Tl2VHCl6 (P21/c)
functional: HSE
calculated E_gap: 2.52 eV